- CsCl-type cobalt monoaluminide: DFT (PBEsol) cell volume V (Z = 1) 22.50 Å³, volume per atom 11.25 Å³
- GaNb4S8 in F-43m, #216: rev-vdW-DF2 cell volume V (52 atoms) 997.9 Å³
- ZrAgB in R3m, #160: DFT (r2SCAN) cell volume V (hexagonal axes) 272.7 Å³, number of formula units Z 6
- anyuiite (AuPb2): PET-OMAD-S (machine-learned potential) cell volume V (12 atoms) 304.0 Å³